According to r²SCAN+rVV10, tetragonal AlGa$_{3}$Cu$_{4}$Te$_{8}$ in P-4, #81 has a unit-cell volume of 430.9 Å³ and a number of formula units Z of 1.
According to HSE06, cubic WO$_{2}$ in Fm-3m, #225 has a conventional cell volume of 119.0 Å³, a number of formula units Z of 4 and a volume per atom of 9.920 Å³.
At the r²SCAN+rVV10 level, hexagonal SiAs$_{2}$Se$_{5}$ in P6$_{3}$/mmc, #194 shows a cell volume (16 atoms) of 387.4 Å³.
According to r2SCAN, Ag2SnP2 in P-3m1 has a volume of the unit cell of 98.03 Å³ and a number of atoms in the cell of 5.
At the PBE level, AuTe₂I in Pmma shows a unit cell volume of 259.8 Å³ and a number of atoms in the cell of 8.
At the SOGGA11 level, cubic ordered AlSb$_{0.75}$P$_{0.25}$ in P-43m, #215 shows a unit cell volume of 214.9 Å³, a number of atoms in the cell of 8 and a volume per atom of 26.86 Å³.
According to PBEsol+D3(BJ), rhombohedral CsSbS$_{2}$ in R3m, #160 has a unit-cell volume (hexagonal axes, Z = 3) of 325.9 Å³.
At the LAK level, L12 Rh$_{3}$Zr in Pm-3m, #221 shows a volume of the conventional unit cell of 63.76 Å³ and a number of formula units Z of 1.